DFT results

DFT-HSE06 run on Cu2CdSnSe2S2 (space group Fmm2), Cu vacancy finished: trap level Et − Ev (0/−) = 0.05 eV, trap depth Ec − Et (0/−) = 0.81 eV
DFT-r2SCAN run on RbGdN₄H₈ (space group C2/c) finished: mean atomic volume = 12 Å3/atom